DFT results

Q: What does r2SCAN with hybrid band edges give for amorphous Sr0.7Dy0.3O1.15 on 4H-SiC (remark: a learned potential made the glass; this method failed a lab check: barrier for electrons; 4f levels left out)?
A: The conduction band offset (Sr0.7Dy0.3O1.15 minus 4H-SiC) is -0.61 eV.

Task: estimate the r²SCAN result for cubic Se8V4Zn (F-43m, no. 216).
Answer: magnetic moment 0.46 μB per atom

Q: What does r²SCAN give for orthorhombic HfNiSi (Pnma, no. 62)?
A: The V/N is 14.4 A^3/atom.

Q: What does r2SCAN+rVV10 give for monoclinic CsPrSiTe4 (P21/m, no. 11)?
A: The average atomic basin volume of cesium from Bader analysis is 40.1 Å^3, the average atomic basin volume of praseodymium from Bader analysis is 22.8 Å^3, the average atomic basin volume of silicon from Bader analysis is 14.8 Å^3 and the average atomic basin volume of tellurium from Bader analysis is 46.3 Å^3.

Q: What does r2SCAN+U give for triclinic LiMnO8P2 (P-1, no. 2)?
A: The average electron effective mass is 3.60 m_e.

Q: What does r²SCAN give for the (310) facet of orthorhombic Al4CaO8Pb (Imm2, no. 44)?
A: The surface energy per unit area is 1.63 J/m².

Q: What does r2SCAN+U give for monoclinic CeO4Ta (P21/c, no. 14)?
A: The formation energy is -3.61 eV atom⁻¹.

Task: estimate the PBEsol result for Be2Mg2SeTe3 (P-4m2) (on the lattice of Be2Mg2STe3).
Answer: calculated E_gap 1.80 eV

Q: What does r2SCAN with HSE06 band edges give for Sr vacancy in BaSr4Au2O8 (I4/mmm) (remark: further charges may be stable)?
A: The ZPL (e⁻ capture at q = -1) is 2.07 eV, the lattice relaxation energy for electron capture by the -1 charge state is 0.70 eV, the ⟨ħω⟩ (e⁻ capture, initial q = -1) is 55 meV, the lower bound on the Huang–Rhys factor S for electron capture in charge state -1 is 12.7, the classical activation energy for non-radiative electron capture by a centre of charge -1 is 0.67 eV and the luminescence peak if a centre of charge -1 captures an electron radiatively is 1.37 eV.

Task: estimate the r2SCAN+rVV10 result for P3121 Se (10-10) on a P63/mmc Al5C3N (0001) substrate.
Answer: work of separation (WoS) 0.38 J/m², minimum interfacial distance 2.69 Å and interface dipole barrier 0.22 eV

Task: estimate the r²SCAN result for rhombohedral Ni8SnY3 (R3m, no. 160).
Answer: N(E_F) including spin-orbit coupling 0.81 per eV per atom

Task: estimate the r²SCAN result for La3Au2Sn4 (C2/m).
Answer: La 5d orbital occupancy per atom 2.1, E_F-referenced center of mass of the occupied La 5d partial DOS -2.18 eV, La 4f orbital occupancy per atom 0.2, E_F-referenced center of mass of the occupied La 4f partial DOS -1.70 eV, Au 5d orbital occupancy per atom 9.6 and E_F-referenced center of mass of the occupied Au 5d partial DOS -4.99 eV

Task: estimate the r²SCAN result for orthorhombic Hf4NiRu3 (Pmmm, no. 47).
Answer: formation energy -0.72 eV atom⁻¹

Task: estimate the r²SCAN result for orthorhombic FeN4Pu2Sr (Cmcm, no. 63).
Answer: Sr-site V_zz -3.14 ×10²¹ V/m², (V_xx − V_yy)/V_zz at the Sr site 0.27, magnitude of the Sr quadrupole coupling constant 23.1 MHz, highest NQR transition frequency for Sr 3.84 MHz, Fe-site V_zz 9.27 ×10²¹ V/m² and (V_xx − V_yy)/V_zz at the Fe site 0.75

Q: What does PBEsol give for tetragonal CdTi8 (I4/mmm, no. 139) (remark: doubtful: the average over energy may be far from the value at the Fermi level itself, and can even change the other way)?
A: The mean density of states in a window of roughly ±0.2 eV centred on E_F is 1.333 states/eV per atom.

Task: estimate the PET-MAD-S 1.6 (machine-learned potential) result for tetragonal Mg5Y (P4/mmm, no. 123).
Answer: formation energy -0.05 eV atom⁻¹